Calculated properties

We ran r²SCAN on IrPd2Pt3 intermetallic (C2/m, #12) and found that its unscreened Drude plasma energy is 4.95 eV, its lowest bare plasma energy over all polarisations is 4.24 eV, its plasmonic FOM (−Re ε/Im ε) at 633 nm is 1.2, its fraction of incident sunlight absorbed by an opaque specimen is 19 %, its T_lum (film thickness 10 nm) is 16 % and its hyperbolic window width is 0.00 eV.
When Rb3Nd2SmTe6 (rubidium neodymium samarium telluride) (C2/m, #12) is calculated with r²SCAN+rVV10 shifted to the HSE06 gap (remark: 4f levels left out), the theoretical absorption onset relative to the band gap is 0.76 eV, the photon energy at which the direct absorption coefficient reaches 10 μm⁻¹ is 2.79 eV, the 589 nm absorption coefficient due to k-conserving transitions is 0.00 per μm and the photovoltaic efficiency limit of a 0.5 μm film from direct optical transitions is 6.4 %.
When LiZnF4 (P21/c) is calculated with r²SCAN, the average Bader charge of Li is 0.92 e, the average Bader charge of Zn is 1.74 e and the average Bader charge of F is -0.67 e.
We ran r²SCAN on Ca2Bi2O7 (calcium bismuth oxide) (Imma, #74) and found that its shear modulus G is 69.2 GPa, its E-modulus is 174 GPa, its Poisson's ratio σ is 0.26, its volumetric mass density is 6.52 g/cc, its modulus of hydrostatic compression is 121 GPa and its universal anisotropy index (5G_V/GR + KV/KR − 6) is 0.06.
We ran r²SCAN + SOC on Cs4La3YO8 (cesium lanthanum yttrium oxide) (R-3m, #166) and found that its band gap Eg including spin-orbit coupling (r2SCAN) is 2.80 eV.
We ran HSE on As1 Bi1 Pb2 Rb2 (P3m1, #156) and found that its ΔEf is -0.3 eV atom⁻¹.
When the (10-11) surface plane of huntite-type holmium aluminum borate (O termination above O and B, from the bulk band edges) is calculated with r²SCAN (remark: 4f levels left out), the surface EA is 1.5 eV.
We ran r²SCAN+rVV10 on the (13-3) surface of Cd3Se2S (Cc) (ending in Cd3Se2S over Cd3Se2S) and found that its averaged surface energy E_surf is 0.51 J m⁻² and its average tensile surface stress (τ11 + τ22)/2 is 0.3 N/m.
When Mn(N2H5)Cl3·2H2O (P21/c, #14) is calculated with r²SCAN+U+rVV10, the theoretical direct gap Eg^dir is 4.64 eV.
We ran r²SCAN+rVV10 on amorphous Ta78Y22 oxide (remark: a learned potential made the glass; this method failed its lab check; its conductivities tend to be low) and found that its Allen–Feldman thermal conductivity κAF at T = 100 K is 0.400 W m-1 K-1, its Allen–Feldman thermal conductivity κAF at T = 150 K is 0.542 W m-1 K-1, its Allen–Feldman thermal conductivity κAF at T = 200 K is 0.645 W m-1 K-1, its Allen–Feldman thermal conductivity κAF at T = 250 K is 0.719 W m-1 K-1, its Allen–Feldman thermal conductivity κAF at T = 400 K is 0.842 W m-1 K-1 and its Allen–Feldman thermal conductivity κAF at T = 500 K is 0.881 W m-1 K-1.
When C18H12CuN2O2 (P21/c, #14) is calculated with r²SCAN+rVV10, the average Bader charge of N is -1.33 e, the average Bader charge of H is 0.07 e, the average Bader charge of Cu is 1.14 e, the average Bader charge of C is 0.17 e and the average Bader charge of O is -1.20 e.
We ran GW (G0W0 from r²SCAN) on ordered In0.75Al0.25As (P-43m, #215) and found that its theoretical direct gap Eg^dir is 1.10 eV, its QP weight at the VBM is 0.76, its Z(CBM) is 0.78, its theoretical band gap including spin-orbit coupling is 1.00 eV and its theoretical SOC-corrected minimum direct gap is 1.00 eV.
When the (001) surface of MgHfPd (P4/nmm) is calculated with r²SCAN, the surface energy γ is 0.8 J m⁻².
We ran r²SCAN+rVV10 on O2 Rb6 Se1 (P31m, #157) and found that its rms thermal displacement of Rb atoms parallel to c at 298 K is 0.187 Å, its root-mean-square displacement of rubidium perpendicular to the c axis at 298 K is 0.166 Å, its rms thermal displacement of O atoms parallel to c at 298 K is 0.219 Å, its root-mean-square displacement of oxygen perpendicular to the c axis at 298 K is 0.149 Å, its rms thermal displacement of Se atoms parallel to c at 298 K is 0.150 Å and its root-mean-square displacement of selenium perpendicular to the c axis at 298 K is 0.160 Å.
When Y11Pd4Zn9 intermetallic (Cmmm, #65) is calculated with r²SCAN, the density of states at the Fermi energy is 0.70 per eV per atom.
When crystalline Pt3W in contact with amorphous HfO2 is calculated with r²SCAN with HSE06 band edges (remark: a learned potential made the glass; doubtful), the hole injection barrier is 3.198 eV.